First-principles data

| Compound | Symmetry | System | Theory | Remark | Result |
|---|---|---|---|---|---|
| Sn2Co | I4/mcm, no. 140 | - | GGA-PBE | - | density of states within about 0.2 eV of the Fermi level 0.539 states/eV per atom |
| LuCdGe | P63/mmc, no. 194 | constrained to the LuAuGe lattice | r²SCAN | - | density of states within about 0.2 eV of the Fermi level 0.373 states/eV per atom |
| silver subfluoride (Ag2F) | - | -1% [1-100] uniaxial strain | PBE+D3(BJ) | - | density of states within about 0.2 eV of the Fermi level 0.119 states/eV per atom |
| InGaP2 | R-3m | - | r²SCAN | - | density of states within about 0.2 eV of the Fermi level 0.508 states/eV per atom; mean Fermi velocity 6.895 10⁵ m/s; Drude plasma energy (mean over directions) 6.689 eV; Drude plasma energy (in the basal plane) 6.669 eV; Drude plasma energy (along c) 6.728 eV; resistivity times mean free path, ρλ (mean over directions) 9.415 10⁻¹⁶ Ω m² |
| LaZn5 | P6/mmm | - | GGA-PBEsol | - | density of states within about 0.2 eV of the Fermi level 0.399 states/eV per atom |
| YAu2 | I4/mmm, no. 139 | - | r²SCAN | - | density of states within about 0.2 eV of the Fermi level 0.343 states/eV per atom; mean Fermi velocity 6.764 10⁵ m/s |
| ScGa2YN4 | Cmmm, no. 65 | - | GGA-PBEsol | - | density of states within about 0.2 eV of the Fermi level 0.095 states/eV per atom |
| LuRu2Si2 | I4/mmm, no. 139 | constrained to the LaRu2Si2 lattice | DFT-LDA | - | density of states within about 0.2 eV of the Fermi level 0.524 states/eV per atom |
| Ta3InC | Pm-3m, no. 221 | - | r²SCAN | - | density of states within about 0.2 eV of the Fermi level 1.277 states/eV per atom |
| Ti2TaAl5 | P4/mmm | - | GGA-PBEsol | - | density of states within about 0.2 eV of the Fermi level 0.501 states/eV per atom; shear modulus (Hill average) 82.64 GPa; Young's modulus (Hill average) 203.0 GPa; elastic constant C11 196.8 GPa; elastic constant C12 112.8 GPa; elastic constant C13 70.59 GPa |
| LiOsO3 (lithium osmate) | R3c, no. 161 | constrained to the LiNbO3 lattice | r²SCAN | - | density of states within about 0.2 eV of the Fermi level 0.632 states/eV per atom |
| NaCl-type cadmium(II) telluride | - | - | GGA-PBE | - | density of states within about 0.2 eV of the Fermi level 0.427 states/eV per atom; mean Fermi velocity 5.171 10⁵ m/s |
| hcp Mg | P63/mmc | - | r²SCAN | - | density of states within about 0.2 eV of the Fermi level 0.334 states/eV per atom; mean Fermi velocity 10.12 10⁵ m/s |
| GaAl2NSb2 | Cm, no. 8 | - | DFT-LDA | - | density of states within about 0.2 eV of the Fermi level 0.115 states/eV per atom |
| RuCuAl2 | P4/mmm, no. 123 | - | GGA-PBE | - | density of states within about 0.2 eV of the Fermi level 0.310 states/eV per atom; mean Fermi velocity 6.470 10⁵ m/s |
| kotulskite (PdTe) | P63/mmc | at 1 GPa | GGA-PBE | - | density of states within about 0.2 eV of the Fermi level 0.491 states/eV per atom; mean Fermi velocity 5.845 10⁵ m/s |
| CaPd2P2 | I4/mmm, no. 139 | - | DFT-LDA | - | density of states within about 0.2 eV of the Fermi level 0.354 states/eV per atom |
| Ag2ZnGe | F-43m | - | BLYP | - | density of states within about 0.2 eV of the Fermi level 0.395 states/eV per atom; mean Fermi velocity 8.612 10⁵ m/s |
| InRh | Pm-3m, no. 221 | constrained to the YRh lattice | r²SCAN | - | density of states within about 0.2 eV of the Fermi level 0.660 states/eV per atom; mean Fermi velocity 3.686 10⁵ m/s; Drude plasma energy (mean over directions) 4.314 eV; resistivity times mean free path, ρλ (mean over directions) 13.48 10⁻¹⁶ Ω m² |
| LiPdGa2 | Fm-3m, no. 225 | - | DFT-LDA | - | density of states within about 0.2 eV of the Fermi level 0.223 states/eV per atom; mean Fermi velocity 10.80 10⁵ m/s; shear modulus (Hill average) 31.86 GPa; Young's modulus (Hill average) 86.74 GPa; elastic constant C11 114.2 GPa; elastic constant C12 99.12 GPa |
| Pt2Si3(0001) surface | P63/mmc, no. 194 | film thickness 12.1 Å | rev-vdW-DF2 | - | density of states within about 0.2 eV of the Fermi level 0.305 states/eV per atom |
| β1-trinickel silicide | - | [110] axis strained by -2.4%, remaining dimensions unchanged | GGA-PBE | doubtful | density of states within about 0.2 eV of the Fermi level 0.460 states/eV per atom |
| L12 PdCu3 | - | - | r²SCAN | - | density of states within about 0.2 eV of the Fermi level 0.344 states/eV per atom |
| TaS2 (tantalum disulphide) | - | free-standing 2D crystal, untwisted bilayer, S over a subsurface S site of the other layer | rev-vdW-DF2 | - | density of states within about 0.2 eV of the Fermi level 0.516 states/eV per atom; binding energy of the two layers 0.423 J/m² |